DFT results

* LaAuAl5 (P4/mmm): SCAN+rVV10 volume of the conventional unit cell 138.0 Å³, number of atoms in the cell 7
* Sr2FeVO6 (Fm-3m, #225): r²SCAN volume of the conventional unit cell 464.0 Å³, number of atoms in the cell 40, volume per atom 11.60 Å³
* CsKF2 (P4/mmm, #123): r2SCAN+D3(BJ) volume of the conventional unit cell 93.41 Å³, number of formula units Z 1
* gallium monoselenide (GaSe) (Pnnm, #58): PET-MAD-S 1.6 (machine-learned potential) volume of the conventional unit cell 212.6 Å³, number of formula units Z 4
* Mn2RuGe (I-4m2, #119): r²SCAN volume of the conventional unit cell (Z = 2) 109.0 Å³
* KMo2Br7 (Cmcm, #63): r2SCAN+rVV10 volume of the conventional unit cell 1159 Å³, number of atoms in the cell 40, volume per atom 28.97 Å³
* delafossite YCuO2 (R-3m, #166): PET-OMAD-S (machine-learned potential) volume of the conventional unit cell (hexagonal axes) 180.5 Å³, number of atoms in the cell 12
* InAuSb2 (P3m1, #156): r²SCAN volume of the conventional unit cell (Z = 1) 126.7 Å³, volume per atom 31.67 Å³
* GeSi2 (I-4m2): PET-OMAD-S (machine-learned potential) volume of the conventional unit cell 249.5 Å³, number of formula units Z 4, volume per atom 20.79 Å³
* Y2Au2ZnHg2 (Cm, #8): PET-MAD-S 1.6 (machine-learned potential) volume of the conventional unit cell 303.2 Å³, number of formula units Z 2
* Ca3PbSe4 (I4/mmm, #139): PET-OMat-S (machine-learned potential) volume of the conventional unit cell (Z = 4) 880.8 Å³
* TiGe2O6 (Cmmm, #65): r²SCAN volume of the conventional unit cell 349.2 Å³, number of atoms in the cell 36
* V3IrNi3Si5 (R3m, #160): MACE-MPA-0 (machine-learned potential) volume of the conventional unit cell (hexagonal axes, 36 atoms) 510.3 Å³, volume per atom 14.17 Å³
* CaMn2I6 (P-31m): r2SCAN+U+rVV10 volume of the conventional unit cell (Z = 1) 325.4 Å³
* ScHfFeGe2 (C2/m, #12): MACE-MPA-0 (machine-learned potential) volume of the conventional unit cell (Z = 4) 336.8 Å³
* BiSbTe3 (P2_1/m, #11): LDA volume of the conventional unit cell 323.7 Å³, number of formula units Z 2
* Ba4Fe (Pm-3m, #221): LDA (remark: doubtful) volume of the conventional unit cell (Z = 1) 190.5 Å³
* Mg3SnO (Pm-3m, #221): r²SCAN volume of the conventional unit cell 82.04 Å³, number of atoms in the cell 5
* Li2HfZr3N6 (Cm): PBEsol (remark: doubtful: it relaxed to a cell whose proportions differ from the given one's by over 8%) volume of the conventional unit cell 277.5 Å³, number of atoms in the cell 24
* příbramite (copper antimony diselenide) (Pnma, #62): r2SCAN+D4 volume of the conventional unit cell 377.1 Å³, number of formula units Z 4
* Hf2Ir2BiSb (P-4m2, #115): B3PW91 volume of the conventional unit cell (6 atoms) 127.8 Å³
* LuCrO4 (I4_1/amd, #141): PBEsol volume of the conventional unit cell (Z = 4) 299.3 Å³
* Ti2NbN3 (I4/mmm): PBEsol volume of the conventional unit cell 116.9 Å³, number of atoms in the cell 12
* LaV2Al20 (Fd-3m): rev-vdW-DF2 volume of the conventional unit cell 3091 Å³, number of atoms in the cell 184